Calculated properties

DFT (PBEsol) run on BaTeH6 (C2, monoclinic) finished: volume of the unit cell = 213.2 Å³, number of formula units Z = 2
DFT-LDA run on Hg3STe2 (Cmc2_1, orthorhombic) finished: volume of the unit cell = 731.3 Å³, number of formula units Z = 4